At the DFT-r2SCAN level, K2 Pd3 Te4 in Fmmm, orthorhombic shows a unit cell volume (Z = 4) of 1099 Å³ and a volume per atom of 30.53 Å³.